First-principles data

r²SCAN+D3(BJ) gives zirconium trisulfide (space group P21/m, No. 11) (biaxial ε_∥ = -3.6%, (001) plane) a longest distance from Zr to its first shell of neighbours of 2.649 Å and a strain normal to the (001) plane of 2.058 %.

r2SCAN meta-GGA predicts that Zr3Ga4 (space group Immm) (+1% biaxial strain in the (001) plane) has a longest distance from Zr to its first shell of neighbours of 3.245 Å and a strain normal to the (001) plane of -0.443 %.